Rb3NI in P-1 was studied in r²SCAN+rVV10, where its formation energy equals -0.70 eV/atom.

InBiSe2 in C2/c was studied in RPA@r²SCAN, where its formation energy equals -0.39 eV/atom.

orthorhombic NiHoSi2 in Immm, No. 71 was studied in DFT (r2SCAN), where its formation energy equals -0.79 eV/atom.

cubic YSi3 in Pm-3m, No. 221 was studied in GAM, where its formation energy equals -0.45 eV/atom.